Computed values

r2SCAN with HSE06 band edges gives Cu_Ti in Cu2TiTe3 (C2/m) (in the growth that favours it most) (remark: further charges may be stable) a formation energy with Fermi level at valence band top (charge -2) of 1.25 eV and a formation energy with Fermi level at valence band top (charge -3) of 1.71 eV.

r²SCAN gives a (010)-oriented surface of La(H2PO2)3 (P-1) (terminated by HO over H) a tensile surface stress averaged over directions of 0.0 N/m.

r²SCAN predicts that CaRu2Ga2C (P4/mmm) has a mean Bader basin volume (Ca) of 13.3 Å³, a mean Bader basin volume (Ru) of 17.0 Å³, a mean Bader basin volume (Ga) of 17.6 Å³ and a mean Bader basin volume (C) of 10.3 Å³.

a search for hops corrected in HSE06 (with a learned potential, which alone relaxed some or all structures) predicts that 2H-BaMnO3 (P63/mmc) (ion: O, by: vacancy, directions: 1) has a migration barrier for O by vacancies along the easiest path, by HSE06 of 1.39 eV.

r²SCAN predicts that Sc2CrIr5B2 (P4/mbm) has a log moment slope with log volume of 0.95 and a hydrostatic bulk modulus of 244 GPa.

r2SCAN+rVV10 with HSE06 band edges gives Fd-3m ZnGa2O4(100) on P42/nmc HfO2(001) a valence offset (film less substrate) of -0.179 eV and a conduction offset (film less substrate) of -2.06 eV.

r2SCAN+U ΔSCF, scaled to measurement gives Gd2O2(CO3) (Pnma) an estimated energy of Ce³⁺'s lowest 4f-5d absorption of 3.14 eV.

r2SCAN+rVV10 predicts that a β-SiB3(010)/orthorhombic yttrium fluoride (010) junction has a work of separation of 0.47 J/m², a shortest distance across of 1.77 Å and an interface dipole of 0.94 eV.

HSE06 + SOC predicts that holes in Sr5Ta4O15 (P-3m1) has a highest power factor over relaxation time (300 K) of 4.5 ×10¹⁰ W/(m K² s), a highest power factor over relaxation time (600 K) of 9.5 ×10¹⁰ W/(m K² s) and a highest power factor over relaxation time (900 K) of 18 ×10¹⁰ W/(m K² s).

r2SCAN with HSE06 band edges predicts that V_O in ZnTi(BO3)2 (P21/c) (site 4e at 0.06 0.67 0.9, in the growth that favours it most) (remark: further charges may be stable) has a formation energy with Fermi level at valence band top (charge +2) of -4.63 eV, a formation energy with Fermi level at valence band top (charge +1) of -1.17 eV and a formation energy with Fermi level at valence band top (charge 0) of 2.32 eV.

r²SCAN predicts that FeB-type ZrGe (at 600 K) (remark: metallic, and in good metals electrons carry most of the heat; by r2SCAN, their part is 27 W/(m K) at 300 K; the lattice part leaves out scattering by electrons, so may be too high) has a lattice thermal conductivity of 8.9 W/(m K), an isotopically pure lattice thermal conductivity of 9.5 W/(m K), a lattice thermal conductivity in 100 nm grains of 7.1 W/(m K), a lattice thermal diffusivity of 4.1 mm²/s, an isochoric heat capacity of 2.17 MJ/(m³ K) and a heat capacity weighted anharmonic linewidth percent of frequency of 0.99.

HSE predicts that Mg5Sb4O15 (P1) has a calculated band gap of 2.81 eV.

r2SCAN+rVV10 shifted to the HSE06 gap gives Ba2MgSnS5 (Cmc21) a refractive index at 589 nm (along a) of 2.51, a refractive index at 589 nm (along b) of 2.32 and a refractive index at 589 nm (along c) of 2.60.

r2SCAN+U predicts that AgCrF6 (P-1) has an electron density of states mass of 7.4 m_e, an effective density of conduction states at 300 K of 5.1e+20 per cm³, a distance to the next conduction band of its spin of 0.25 eV, a distance to the conduction bottom of the other spin of 1.80 eV, a hole mass of 5.9 m_e and a hole density of states mass of 5.6 m_e.

r²SCAN predicts that the (010) surface of Ba2LuTaS6 (P21/c) has a surface energy of 0.57 J/m2.

r2SCAN+U+rVV10 gives CdCl2-type NiCl2 (R-3m) (at 300 K) a cubic forces at classical thermal displacements percent of harmonic of 18, a four phonon percent of heat carrying phonons scattering of 8 and a tunnelling percent of conductivity of 1.

r²SCAN predicts that ordered Hf0.4Ti0.6N (R-3m) has an energy of formation of -1.89 eV/atom.

r2SCAN+rVV10 predicts that BaCeCuSeS2 (Cmcm) has a quadrupole coupling size (S) of 8.83 MHz and a highest NQR line (S) of 4.41 MHz.

r²SCAN gives Ca5In3 (P-62m) an absorption of a small sphere in water (400 to 700 nm) of 30 μm²/μm³ and an absorption of a small sphere in water (700 to 1350 nm) of 5.8 μm²/μm³.

GGA-PBEsol predicts that Cr2Ru3Sn (P4/mmm) (on the lattice of Cr2Ru3Al) has a density of states within about 0.2 eV of the Fermi level of 1.169 states/eV per atom, a spin polarisation near the Fermi level of 38.36 %, a largest spin moment on one atom of 1.169 μB, a magnetocrystalline anisotropy (positive for an easy axis) of -0.005 meV/atom, a magnetocrystalline anisotropy per volume (positive for an easy axis) of -0.060 MJ/m³ and an orbital moment of the most magnetic element of 0.001 μB.

r²SCAN predicts that Sc2MgIn (Fm-3m) (remark: metallic, and in good metals electrons carry most of the heat) has an electronic thermal conductivity by Wiedemann Franz at 300 K of 29 W/(m K), a bulk over shear modulus of 2.18, a longitudinal sound speed of 4.95 km/s, a transverse sound speed of 2.64 km/s, a mean sound speed of 2.95 km/s, a Debye temperature of 312 K and a minimum lattice thermal conductivity of 0.72 W/(m K).

r2SCAN+rVV10 predicts that La4SI5 (C2/m) has a bulk modulus of 30 GPa.

r2SCAN + SOC predicts that CuS2F (C2221) (remark: The undoped crystal's own electrons and holes change the coefficient by 10 μV/K or more up to 10²¹ per cm³ at 300 K, up to 10²¹ at 600 K and up to 10²¹ at 900 K, and the second set's often at heavier doping and lower temperature too. Those values, of which some even have their sign reversed, hang on the overlap, and on giving electrons and holes the same relaxation time. r2SCAN can close a real gap. HSE06 gives these bands no gap) has a undoped Seebeck coefficient with scattering by density of states (300 K) of 0 μV/K, a undoped Seebeck coefficient with scattering by density of states (600 K) of 0 μV/K and a undoped Seebeck coefficient with scattering by density of states (900 K) of -1 μV/K.

r2SCAN+rVV10 gives C9H7ClF3NO4S (P-1) a distance to the next valence band of 0.16 eV.